Simulation summary

formula & symmetry & functional & remark & result \\
\hline
BS & P6₃/mmc, No. 194 & HSE06+D3 & - & conventional cell volume (Z = 4) 105.2 Å³ \\
ReMoNb₂S₈ & Pmm2, No. 25 & GFN1-xTB (tight binding) & - & conventional cell volume (12 atoms) 193.9 Å³ \\
ScPrS₃ & Pnma, No. 62 & r²SCAN+rVV10 & - & conventional cell volume (Z = 4) 445.8 Å³ \\
NbTa2VC2 & Pm & DFT (r2SCAN) & - & conventional cell volume (Z = 1) 79.16 Å³; volume per atom 13.19 Å³ \\
Al2InGa3N6 & C2/m & r²SCAN+D3(BJ) & - & conventional cell volume 227.9 Å³; number of atoms in the cell 24 \\
WIn₆O₁₂ & R-3, No. 148 & TPSS & - & conventional cell volume (hexagonal axes) 720.7 Å³; number of atoms in the cell 57 \\
Zr₂BiLiO₆ & Pmm2, No. 25 & DFT-PBEsol & - & conventional cell volume (10 atoms) 140.1 Å³ \\
InIr₃ & I4/mmm, No. 139 & DFT-PBEsol & - & conventional cell volume 121.5 Å³; number of atoms in the cell 8 \\
anatase TiO2 & I41/amd & SOGGA & - & conventional cell volume (Z = 4) 135.5 Å³ \\
NiRu₃Zr₂ & R-3m, No. 166 & r²SCAN+rVV10 & - & conventional cell volume (hexagonal axes, 18 atoms) 280.2 Å³ \\
Sn₂₇TiO₄₂ & R3, No. 146 & rev-vdW-DF2 & - & conventional cell volume (hexagonal axes) 3625 Å³; number of atoms in the cell 210 \\
MnGe₂Cl₆ & C2/m, No. 12 & r²SCAN+U+rVV10 & - & conventional cell volume (Z = 2) 421.6 Å³; volume per atom 23.42 Å³ \\
V₂Tl₄O₇ & P-3m1, No. 164 & PBE+U & - & conventional cell volume 255.2 Å³; number of atoms in the cell 13 \\
YRbF₄ & P4/mmm, No. 123 & DFT-PBEsol & - & conventional cell volume 95.47 Å³; number of formula units Z 1 \\
Na₄SSe & Amm2, No. 38 & DFT (r2SCAN) & - & conventional cell volume 255.2 Å³; number of formula units Z 2 \\
CuPd₈Eu₃As₆ & C2/m, No. 12 & PBE+U & - & conventional cell volume (36 atoms) 676.8 Å³ \\
B2 PtTi & Pm-3m, No. 221 & EAM (force field) & - & conventional cell volume 33.33 Å³; number of formula units Z 1 \\
antifluorite Na₂Se & - & N12 & - & conventional cell volume (Z = 4) 310.0 Å³; volume per atom 25.83 Å³ \\
TiRu5 & Cmmm & BEEF-vdW & - & conventional cell volume 172.2 Å³; number of formula units Z 2; volume per atom 14.35 Å³ \\
LiMnO2 & Pmmn & DFT-PBE & - & conventional cell volume 75.36 Å³; number of atoms in the cell 8 \\
Ga3Al2As3P2 & Cm & PBE+D3(BJ) & - & conventional cell volume 439.5 Å³; number of atoms in the cell 20 \\
BiYMg₂O₆ & R3, No. 146 & SevenNet-l3i5 (machine-learned potential) & - & conventional cell volume (hexagonal axes) 381.3 Å³; number of atoms in the cell 30 \\
Ga₂Ni₃Tm & P6/mmm, No. 191 & DFT (r2SCAN) & - & conventional cell volume 258.7 Å³; number of atoms in the cell 18; volume per atom 14.37 Å³ \\
RbGeCl₃ & Cmcm, No. 63 & hybrid DFT (HSE06) & - & conventional cell volume 567.3 Å³; number of atoms in the cell 20; volume per atom 28.36 Å³ \\
ZnCdMgTe₃ & Cm, No. 8 & PET-OMat-S (machine-learned potential) & - & conventional cell volume 400.5 Å³; number of atoms in the cell 12 \\
Zn₄AgHf & P4/mmm, No. 123 & N12 & - & conventional cell volume (6 atoms) 94.08 Å³ \\
Ti₃Bi₄O₁₂ & C2/m, No. 12 & PET-OMat-S (machine-learned potential) & - & conventional cell volume (38 atoms) 510.0 Å³ \\
VNbAs2Cl2 & P2/m & DFT-PBEsol & - & conventional cell volume (Z = 1) 114.0 Å³ \\
AlBN₂ & P-4m2, No. 115 & PET-MAD-S 1.6+D3(BJ) (machine-learned potential) & - & conventional cell volume 31.86 Å³; number of atoms in the cell 4 \\
CuPbO₂ & P4/mmm, No. 123 & AM05 & - & conventional cell volume (4 atoms) 53.78 Å³; volume per atom 13.44 Å³ \\
W2AlInO8 & Cm & PET-OMat-S (machine-learned potential) & doubtful & conventional cell volume (24 atoms) 277.2 Å³ \\
Sn₂CuAg & Pmm2, No. 25 & DFT-PBEsol & - & conventional cell volume (4 atoms) 83.73 Å³ \\